Computed values

At the SCAN level, Heusler AlZrPd₂ (Fm3̄m, #225) shows a cell volume (16 atoms) of 261.8 Å³.
According to DFT-r2SCAN, InNH₃F₃ (R3c, #161) has a unit cell volume (hexagonal axes, Z = 6) of 433.9 Å³ and a volume per atom of 9.040 Å³.
According to revPBE+D3, hessite (Ag₂Te) has a volume of the unit cell of 258.1 Å³, a number of atoms in the cell of 12 and a volume per atom of 21.51 Å³.
At the r2SCAN+D4 level, InSe (F4̄3m, #216) shows a conventional cell volume of 273.1 Å³, a number of atoms in the cell of 8 and a volume per atom of 34.13 Å³.
At the DFT-r2SCAN level, PtNiV₆ (Pm3̄, #200) shows a volume of the conventional unit cell of 105.3 Å³, a number of formula units Z of 1 and a volume per atom of 13.16 Å³.
At the DFT-r2SCAN level, Ta₂ZrC₃ (P3̄m1, #164) shows a unit-cell volume (Z = 1) of 70.14 Å³ and a volume per atom of 11.69 Å³.
At the DFT-r2SCAN level, PbOsSc₂ (Fm3̄m, #225) shows a volume of the conventional unit cell of 312.5 Å³, a number of atoms in the cell of 16 and a volume per atom of 19.53 Å³.
At the r2SCAN+rVV10 level, SnIn₂O₂ (P3̄, #147) shows a cell volume (Z = 15) of 1326 Å³.
At the DFT-PBEsol level, MgBa₅ (C2/m, #12) shows a unit-cell volume (12 atoms) of 617.4 Å³.
According to r2SCAN+rVV10, BaO₃ (Aea2, #41) has a unit-cell volume (Z = 4) of 262.2 Å³.
At the SevenNet-l3i5 (machine-learned potential) level, Al₅InAs₃Sb₃ (P3m1, #156) shows a cell volume of 336.5 Å³ and a number of atoms in the cell of 12.
According to DFT-PBEsol, Ti₇TeO₁₆ (Cm, #8) has a cell volume (Z = 2) of 568.3 Å³ and a volume per atom of 11.84 Å³.
At the r2SCAN+D3(BJ) level, C₁₀H₂₂ (P1̄, #2) shows a unit cell volume (Z = 1) of 234.0 Å³.
At the vdW-DF-C09 level, Cs₂SCl₆ (Fm3̄m, #225) shows a conventional cell volume (36 atoms) of 955.1 Å³ and a volume per atom of 26.53 Å³.
According to DFT-r2SCAN, La₃GeC (P4/mmm, #123) has a unit cell volume (5 atoms) of 129.3 Å³.
According to BEEF-vdW, Au₂Pt₃Ti (Cmmm, #65) has a unit-cell volume of 198.5 Å³ and a number of atoms in the cell of 12.
At the r2SCAN+U level, Be₄MgO₅ (Cmc2₁, #36) shows a cell volume V (80 atoms) of 597.6 Å³.
At the DFT-r2SCAN level, FeBiO₃ (Pm, #6) (remark: not the ground state) shows a unit cell volume (5 atoms) of 68.47 Å³.
According to r2SCAN+U, ThCoI₄Br₂ (C2/m, #12) has a volume of the conventional unit cell of 1408 Å³, a number of formula units Z of 4 and a volume per atom of 44.00 Å³.
According to r2SCAN+SOC, Zn₂Cu₉Ge (P4/mmm, #123) has a volume of the unit cell of 144.6 Å³, a number of formula units Z of 1 and a volume per atom of 12.05 Å³.
At the r2SCAN+rVV10 level, C15 Cr₂Ta shows a unit cell volume (24 atoms) of 325.2 Å³ and a volume per atom of 13.55 Å³.
At the TM level, AuSmO₃ (Pm3̄m, #221) shows a unit cell volume of 67.87 Å³ and a number of atoms in the cell of 5.
According to DFT-HSE06, cubic AlLaO₃ (Pm3̄m, #221) has a cell volume V of 53.85 Å³, a number of atoms in the cell of 5 and a volume per atom of 10.77 Å³.
According to DFT-PBEsol, PtAg₃ (Pm3̄m, #221) has a unit cell volume of 64.45 Å³ and a number of formula units Z of 1.